{"compound": "Ba3As2O", "space_group": "Pbam", "method": "r²SCAN+rVV10", "Cv(50 K) [J/(mol K)]": 71.4, "Cv(100 K) [J/(mol K)]": 112.2, "Cv(200 K) [J/(mol K)]": 136.8, "Cv(298 K) [J/(mol K)]": 143.4, "Cv(600 K) [J/(mol K)]": 148.2, "Cv(1000 K) [J/(mol K)]": 148.8}
{"compound": "SrCa2S3", "space_group": "Immm, no. 71", "method": "r2SCAN", "Cv(50 K) [J/(mol K)]": 30.6, "Cv(100 K) [J/(mol K)]": 86.4, "Cv(200 K) [J/(mol K)]": 128.4, "Cv(298 K) [J/(mol K)]": 139.2, "Cv(600 K) [J/(mol K)]": 147.0, "Cv(1000 K) [J/(mol K)]": 148.8}
{"compound": "BaNiIrO6", "space_group": "P312", "method": "r²SCAN+U", "Cv(50 K) [J/(mol K)]": 33.3, "Cv(100 K) [J/(mol K)]": 69.3, "Cv(200 K) [J/(mol K)]": 129.6, "Cv(298 K) [J/(mol K)]": 167.4, "Cv(600 K) [J/(mol K)]": 207.0, "Cv(1000 K) [J/(mol K)]": 217.8}
{"compound": "MnTi2O5", "space_group": "Cmcm, no. 63", "method": "r²SCAN+U", "Cv(50 K) [J/(mol K)]": 16.0, "Cv(100 K) [J/(mol K)]": 56.0, "Cv(200 K) [J/(mol K)]": 118.4, "Cv(298 K) [J/(mol K)]": 151.2, "Cv(600 K) [J/(mol K)]": 184.0, "Cv(1000 K) [J/(mol K)]": 193.6}
{"compound": "CrSi2", "space_group": "Fddd, no. 70", "method": "r2SCAN", "Cv(50 K) [J/(mol K)]": 2.7, "Cv(100 K) [J/(mol K)]": 18.6, "Cv(200 K) [J/(mol K)]": 48.0, "Cv(298 K) [J/(mol K)]": 60.6, "Cv(600 K) [J/(mol K)]": 70.8, "Cv(1000 K) [J/(mol K)]": 73.5, "measured": "CrSi2 (P6222): heat capacity = 60.37 J/(mol K) (300 K, bulk sample)"}
{"compound": "CoPt8", "space_group": "I4/mmm, no. 139", "method": "r2SCAN", "Cv(50 K) [J/(mol K)]": 88.2, "Cv(100 K) [J/(mol K)]": 169.2, "Cv(200 K) [J/(mol K)]": 207.9, "Cv(298 K) [J/(mol K)]": 216.9, "Cv(600 K) [J/(mol K)]": 222.3, "Cv(1000 K) [J/(mol K)]": 224.1}
{"compound": "Sm2SCl4", "space_group": "C2/c, no. 15", "method": "r2SCAN", "Cv(50 K) [J/(mol K)]": 56.7, "Cv(100 K) [J/(mol K)]": 114.1, "Cv(200 K) [J/(mol K)]": 154.0, "Cv(298 K) [J/(mol K)]": 164.5, "Cv(600 K) [J/(mol K)]": 172.2, "Cv(1000 K) [J/(mol K)]": 173.6}
{"compound": "Na6MnCl8", "space_group": "Fm-3m, no. 225", "method": "r²SCAN+U", "Cv(50 K) [J/(mol K)]": 112, "Cv(100 K) [J/(mol K)]": 253, "Cv(200 K) [J/(mol K)]": 338, "Cv(298 K) [J/(mol K)]": 357, "Cv(600 K) [J/(mol K)]": 369, "Cv(1000 K) [J/(mol K)]": 372}
{"compound": "Al2Ge2O7", "space_group": "C2/c", "method": "r2SCAN", "Cv(50 K) [J/(mol K)]": 20, "Cv(100 K) [J/(mol K)]": 64, "Cv(200 K) [J/(mol K)]": 136, "Cv(298 K) [J/(mol K)]": 183, "Cv(600 K) [J/(mol K)]": 242, "Cv(1000 K) [J/(mol K)]": 262}
{"compound": "Ba3Y2F12", "space_group": "P4/mbm, no. 127", "method": "r2SCAN", "Cv(50 K) [J/(mol K)]": 97, "Cv(100 K) [J/(mol K)]": 214, "Cv(200 K) [J/(mol K)]": 337, "Cv(298 K) [J/(mol K)]": 379, "Cv(600 K) [J/(mol K)]": 411, "Cv(1000 K) [J/(mol K)]": 420}
{"compound": "MgCdZn2S4", "space_group": "I-42m, no. 121", "method": "r2SCAN", "Cv(50 K) [J/(mol K)]": 49.6, "Cv(100 K) [J/(mol K)]": 103.2, "Cv(200 K) [J/(mol K)]": 160.8, "Cv(298 K) [J/(mol K)]": 180.0, "Cv(600 K) [J/(mol K)]": 194.4, "Cv(1000 K) [J/(mol K)]": 197.6}
{"compound": "Hf3Nb2Ga3", "space_group": "P6_3/mcm, no. 193", "method": "r2SCAN", "Cv(50 K) [J/(mol K)]": 59.2, "Cv(100 K) [J/(mol K)]": 131.2, "Cv(200 K) [J/(mol K)]": 177.6, "Cv(298 K) [J/(mol K)]": 188.8, "Cv(600 K) [J/(mol K)]": 196.8, "Cv(1000 K) [J/(mol K)]": 198.4}
{"compound": "Er4Ir7Ge6", "space_group": "Im-3m", "method": "r2SCAN", "Cv(50 K) [J/(mol K)]": 139, "Cv(100 K) [J/(mol K)]": 289, "Cv(200 K) [J/(mol K)]": 381, "Cv(298 K) [J/(mol K)]": 403, "Cv(600 K) [J/(mol K)]": 418, "Cv(1000 K) [J/(mol K)]": 422}
{"compound": "Cu2Te2O5Cl2", "space_group": "P-4, no. 81", "method": "r2SCAN", "Cv(50 K) [J/(mol K)]": 63, "Cv(100 K) [J/(mol K)]": 123, "Cv(200 K) [J/(mol K)]": 190, "Cv(298 K) [J/(mol K)]": 224, "Cv(600 K) [J/(mol K)]": 258, "Cv(1000 K) [J/(mol K)]": 268}
{"compound": "InGeO3", "space_group": "P-31m, no. 162", "method": "r2SCAN", "Cv(50 K) [J/(mol K)]": 14.5, "Cv(100 K) [J/(mol K)]": 39.5, "Cv(200 K) [J/(mol K)]": 76.0, "Cv(298 K) [J/(mol K)]": 95.0, "Cv(600 K) [J/(mol K)]": 115.5, "Cv(1000 K) [J/(mol K)]": 121.0}
{"compound": "A15 V3Au", "method": "r2SCAN", "Cv(50 K) [J/(mol K)]": 22.8, "Cv(100 K) [J/(mol K)]": 58.8, "Cv(200 K) [J/(mol K)]": 86.0, "Cv(298 K) [J/(mol K)]": 93.2, "Cv(600 K) [J/(mol K)]": 98.0, "Cv(1000 K) [J/(mol K)]": 99.2}
{"compound": "Ba2H3Br", "space_group": "P-3m1, no. 164", "method": "r2SCAN", "Cv(50 K) [J/(mol K)]": 48.0, "Cv(100 K) [J/(mol K)]": 67.2, "Cv(200 K) [J/(mol K)]": 85.8, "Cv(298 K) [J/(mol K)]": 103.2, "Cv(600 K) [J/(mol K)]": 132.0, "Cv(1000 K) [J/(mol K)]": 142.8}
{"compound": "BaMgS2", "space_group": "Pmmn, no. 59", "method": "r²SCAN+rVV10", "Cv(50 K) [J/(mol K)]": 26.8, "Cv(100 K) [J/(mol K)]": 57.6, "Cv(200 K) [J/(mol K)]": 84.0, "Cv(298 K) [J/(mol K)]": 92.0, "Cv(600 K) [J/(mol K)]": 97.6, "Cv(1000 K) [J/(mol K)]": 99.2}
{"compound": "InSbO4", "space_group": "Cmmm, no. 65", "method": "r2SCAN", "Cv(50 K) [J/(mol K)]": 15.6, "Cv(100 K) [J/(mol K)]": 45.0, "Cv(200 K) [J/(mol K)]": 87.0, "Cv(298 K) [J/(mol K)]": 111.6, "Cv(600 K) [J/(mol K)]": 137.4, "Cv(1000 K) [J/(mol K)]": 145.2}
{"compound": "SbO(AsO4)", "space_group": "P2_12_12_1, no. 19", "method": "r2SCAN", "Cv(50 K) [J/(mol K)]": 17.5, "Cv(100 K) [J/(mol K)]": 49.0, "Cv(200 K) [J/(mol K)]": 95.2, "Cv(298 K) [J/(mol K)]": 122.5, "Cv(600 K) [J/(mol K)]": 156.1, "Cv(1000 K) [J/(mol K)]": 167.3}
{"compound": "YZnAsO", "space_group": "P4/nmm, no. 129", "method": "r2SCAN", "Cv(50 K) [J/(mol K)]": 25.2, "Cv(100 K) [J/(mol K)]": 54.0, "Cv(200 K) [J/(mol K)]": 79.6, "Cv(298 K) [J/(mol K)]": 88.8, "Cv(600 K) [J/(mol K)]": 96.8, "Cv(1000 K) [J/(mol K)]": 98.8}
{"compound": "Zr3Al2", "space_group": "P4_2/mnm, no. 136", "method": "r2SCAN", "Cv(50 K) [J/(mol K)]": 30.5, "Cv(100 K) [J/(mol K)]": 70.5, "Cv(200 K) [J/(mol K)]": 104.5, "Cv(298 K) [J/(mol K)]": 114.5, "Cv(600 K) [J/(mol K)]": 122.0, "Cv(1000 K) [J/(mol K)]": 123.5}
{"compound": "PtS2", "space_group": "R-3m, no. 166", "method": "r²SCAN+rVV10", "Cv(50 K) [J/(mol K)]": 11.7, "Cv(100 K) [J/(mol K)]": 30.3, "Cv(200 K) [J/(mol K)]": 56.1, "Cv(298 K) [J/(mol K)]": 65.1, "Cv(600 K) [J/(mol K)]": 72.3, "Cv(1000 K) [J/(mol K)]": 73.8, "measured": "PtS2 (P-3m1): heat capacity = 15.748 cal/(mol K) (298 K)"}
{"compound": "Ag2NiGeS4", "space_group": "P1, no. 1", "method": "r2SCAN", "Cv(50 K) [J/(mol K)]": 64.8, "Cv(100 K) [J/(mol K)]": 114.4, "Cv(200 K) [J/(mol K)]": 164.8, "Cv(298 K) [J/(mol K)]": 182.4, "Cv(600 K) [J/(mol K)]": 195.2, "Cv(1000 K) [J/(mol K)]": 197.6}
{"compound": "CaSn(BO3)2", "space_group": "R-3, no. 148", "method": "r2SCAN", "Cv(50 K) [J/(mol K)]": 17, "Cv(100 K) [J/(mol K)]": 58, "Cv(200 K) [J/(mol K)]": 120, "Cv(298 K) [J/(mol K)]": 157, "Cv(600 K) [J/(mol K)]": 211, "Cv(1000 K) [J/(mol K)]": 233}
{"compound": "Nd2Fe2O3Se2", "space_group": "I4/mmm, no. 139", "method": "r2SCAN", "Cv(50 K) [J/(mol K)]": 58.5, "Cv(100 K) [J/(mol K)]": 120.6, "Cv(200 K) [J/(mol K)]": 176.4, "Cv(298 K) [J/(mol K)]": 198.9, "Cv(600 K) [J/(mol K)]": 216.9, "Cv(1000 K) [J/(mol K)]": 221.4}
{"compound": "ZnIn2Se3S", "space_group": "P1, no. 1", "method": "r²SCAN+rVV10", "Cv(50 K) [J/(mol K)]": 63.0, "Cv(100 K) [J/(mol K)]": 115.5, "Cv(200 K) [J/(mol K)]": 154.0, "Cv(298 K) [J/(mol K)]": 164.5, "Cv(600 K) [J/(mol K)]": 172.2, "Cv(1000 K) [J/(mol K)]": 173.6}
{"compound": "LaRhAs", "space_group": "I41md", "method": "r2SCAN", "Cv(50 K) [J/(mol K)]": 33.6, "Cv(100 K) [J/(mol K)]": 56.7, "Cv(200 K) [J/(mol K)]": 69.0, "Cv(298 K) [J/(mol K)]": 72.0, "Cv(600 K) [J/(mol K)]": 74.1, "Cv(1000 K) [J/(mol K)]": 74.7}
{"compound": "CuMgScSe3", "space_group": "Cmcm, no. 63", "method": "r2SCAN", "Cv(50 K) [J/(mol K)]": 54.0, "Cv(100 K) [J/(mol K)]": 105.6, "Cv(200 K) [J/(mol K)]": 135.6, "Cv(298 K) [J/(mol K)]": 142.8, "Cv(600 K) [J/(mol K)]": 148.2, "Cv(1000 K) [J/(mol K)]": 148.8}
{"compound": "Cs2KFe(CN)6", "space_group": "P21/c", "method": "r2SCAN", "Cv(50 K) [J/(mol K)]": 114, "Cv(100 K) [J/(mol K)]": 181, "Cv(200 K) [J/(mol K)]": 261, "Cv(298 K) [J/(mol K)]": 301, "Cv(600 K) [J/(mol K)]": 342, "Cv(1000 K) [J/(mol K)]": 368}
{"compound": "MnAl2TiO6", "space_group": "R3, no. 146", "method": "r²SCAN+U", "Cv(50 K) [J/(mol K)]": 10, "Cv(100 K) [J/(mol K)]": 48, "Cv(200 K) [J/(mol K)]": 128, "Cv(298 K) [J/(mol K)]": 176, "Cv(600 K) [J/(mol K)]": 227, "Cv(1000 K) [J/(mol K)]": 241}
{"compound": "Ca3Mn2Ge3O12 garnet", "space_group": "I4_1/a, no. 88", "method": "r²SCAN+U", "Cv(50 K) [J/(mol K)]": 38, "Cv(100 K) [J/(mol K)]": 138, "Cv(200 K) [J/(mol K)]": 292, "Cv(298 K) [J/(mol K)]": 374, "Cv(600 K) [J/(mol K)]": 460, "Cv(1000 K) [J/(mol K)]": 484}